Calculated properties

1. NiCrO2 (P21/m): r2SCAN E_f -1.71 eV atom⁻¹
2. Fe4CoB2P (I4/mcm): r2SCAN modulus of rigidity (G) 99.1 GPa, elastic modulus 254 GPa, negative ratio of transverse to axial strain 0.28, mass density 7.35 g/cc, bulk modulus 193 GPa, universal anisotropy index (5G_V/GR + KV/KR − 6) 0.69
3. Ti2NbC2 (C2/c): r2SCAN main component Vzz of the EFG tensor at Nb -8.98 ×10²¹ V/m², niobium electric field gradient (EFG) asymmetry parameter 0.50, magnitude of the Nb quadrupole coupling constant 69.5 MHz, highest NQR transition frequency for Nb 11.4 MHz, main component Vzz of the EFG tensor at C 0.28 ×10²¹ V/m², carbon electric field gradient (EFG) asymmetry parameter 0.87
4. CdI2-type ZrSe2: optB88-vdW cell volume per atom 25.8 Å³ per atom
5. zinc-blende InP, P_In: r2SCAN (2+/1+) thermodynamic transition level above the valence band edge 0.70 eV, (1+/0) thermodynamic transition level above the valence band edge 0.84 eV
6. In4N3F3 (I213): HSE06 calculated bandgap energy 1.59 eV
7. KGe3P3 (C2/m): r²SCAN+rVV10 Wulff-shape surface energy Σγ_hkl A_hkl/ΣA_hkl 0.34 J/m2, relative area of the most exposed facet family in the Wulff construction 38 %, Wulff shape flatness 1.66, Wulff shape elongation 2.23, equilibrium crystal shape (ECS) sphericity Ψ 0.77, energy of formation for a particle 5 nanometres in size -0.125 eV atom⁻¹
8. Ba2YTe3 (C2/m): r²SCAN+rVV10 dNN(Y–Te) 3.15 angstrom, dNN(Ba–Te) 3.35 angstrom
9. Sr2YAgS4 (P2/m): r2SCAN energy above the convex hull 80 meV per atom, crystal binding energy relative to isolated atoms 4.75 eV atom⁻¹, mass density 4.26 g/cc
10. Mo5Al (C2/m): r2SCAN ρλ along the worst axis 16.6 ×10⁻¹⁶ Ω m²
11. RbCdCl3 (Pnma), Li_Cd, growth conditions giving the lowest defect formation energy: r²SCAN+rVV10 with HSE06 band edges E_form at the VBM (q = +1) 1.26 eV, E_form at the VBM (q = 0) 1.85 eV, E_form at the VBM (q = -1) 2.88 eV
12. Mg5Ag3 (I4/mcm): r2SCAN (remark: metallic, and in good metals electrons carry most of the heat) Pugh's ratio B/G 1.80, longitudinal wave velocity 4.67 km s⁻¹, transverse wave speed cT 2.64 km s⁻¹, Debye-averaged speed of sound 2.94 km s⁻¹, Debye temperature 326 K, amorphous limit of the lattice thermal conductivity 0.77 W/(m·K)
13. C5H7N9 (Pc): HSE06 calculated smallest direct gap 4.77 eV, calculated E_gap with SO coupling 4.75 eV
14. C13H12ClCuN9S (Cmc21): r²SCAN+rVV10 shifted to the HSE06 gap absorption threshold for vertical transitions at α = 1 μm⁻¹ 3.36 eV, calculated offset of the absorption onset above the band gap 0.26 eV, absorption threshold for vertical transitions at α = 10 μm⁻¹ 4.95 eV, optical absorption coefficient for vertical transitions at a wavelength of 589 nm 0.00 per μm, η_max of an ideal 0.5 μm thick solar cell (direct transitions only) 1.2 %
15. Pd4TlSb2As (Imm2): r2SCAN calculated bandgap energy 0.00 eV
16. a-Si78C7N10H5 (2.348 g/cm3): r²SCAN with HSE06's shift (remark: a learned potential made the glass; this method failed a lab check: refractive index) refractive index n at λ = 633 nm 3.766